Within PBEsol, orthorhombic CuSi₂P₃ (#44) is found to have a unit-cell volume of 212.3 Å³, a number of formula units Z of 2 and a volume per atom of 17.69 Å³.
tetragonal scandium hafnium nitride ScHfN₂ (#141) was studied in r2SCAN, where its volume of the conventional unit cell equals 182.9 Å³ and its number of formula units Z equals 4.
orthorhombic cobalt nickel boride CoNiB (#69) was studied in r2SCAN, where its cell volume V (Z = 8) equals 206.1 Å³.
rhombohedral Li₂Ga₂S₃Se (#160) was studied in r²SCAN+D3(BJ), where its unit cell volume (hexagonal axes) equals 483.2 Å³ and its number of formula units Z equals 3.
Within HSE06, tetragonal CdSiSb₂ (#122) is found to have a unit cell volume (Z = 4) of 483.9 Å³ and a volume per atom of 30.24 Å³.
Within r2SCAN, monoclinic silver cadmium gallium selenide AgCd₂GaSe₄ (#8) is found to have a volume of the unit cell (16 atoms) of 430.9 Å³.
Within PBE+U, tetragonal Ca₂MnGe₂O₇ (#113) is found to have a cell volume of 352.3 Å³, a number of formula units Z of 2 and a volume per atom of 14.68 Å³.
orthorhombic VCu₂Zn intermetallic (#51) was studied in r2SCAN, where its unit cell volume (Z = 20) equals 992.8 Å³.
tetragonal Ti₂Mo intermetallic (#123) was studied in r2SCAN, where its volume of the conventional unit cell equals 97.73 Å³, its number of formula units Z equals 2 and its volume per atom equals 16.29 Å³.
monoclinic HfMnAu₆ intermetallic (#12) was studied in HSE06, where its volume of the conventional unit cell (16 atoms) equals 282.5 Å³.
Within r²SCAN+D3(BJ), Mg2Si (Fm-3m) is found to have a conventional cell volume (Z = 4) of 250.2 Å³.
Within PBE, orthorhombic Sn₂ZrGeO₈ (#25) is found to have a volume of the unit cell of 138.0 Å³ and a number of formula units Z of 1.
monoclinic manganese rhenium chloride Mn₃Re₂Cl₁₄ (#5) was studied in r²SCAN+rVV10, where its cell volume V (Z = 2) equals 863.0 Å³.
Within MACE-MPA-0 (machine-learned potential), monoclinic TiV₃ZnAlC₂ (#8) is found to have a cell volume V of 402.5 Å³ and a number of formula units Z of 4.
tetragonal CrNi intermetallic (#123) was studied in r2SCAN, where its unit cell volume equals 23.30 Å³ and its number of formula units Z equals 1.
BaCu2InS4 (I222) was studied in HSE06, where its conventional cell volume equals 358.0 Å³, its number of atoms in the cell equals 16 and its volume per atom equals 22.37 Å³.
orthorhombic barium strontium indium nitride BaSrIn₂N₂ (#74) was studied in SCAN+rVV10, where its unit cell volume equals 528.0 Å³ and its number of formula units Z equals 4.
tetragonal cesium tin lead chloride Cs₂SnPbCl₆ (#123) was studied in PBE, where its conventional cell volume (Z = 1) equals 358.0 Å³.
LiPtAl2 (Fm-3m) was studied in PBEsol, where its conventional cell volume (Z = 4) equals 220.0 Å³.
tetragonal LaRh₂Ga₂ intermetallic (#129) was studied in r²SCAN+rVV10, where its unit-cell volume (Z = 2) equals 186.1 Å³.
CaOsBeH6 (P3m1) was studied in PBE, where its unit cell volume equals 99.36 Å³ and its number of formula units Z equals 1.
Within PET-OMAD-S (machine-learned potential), orthorhombic SnZn₃Se₂Te₂ (#38) is found to have a volume of the unit cell of 426.6 Å³ and a number of formula units Z of 2.
Within PBEsol, Hf2IrPd (C2/m) is found to have a unit cell volume (Z = 4) of 286.3 Å³.
rhombohedral CrSiTe₃ (#148) was studied in rVV10, where its cell volume (hexagonal axes, Z = 6) equals 852.9 Å³ and its volume per atom equals 28.43 Å³.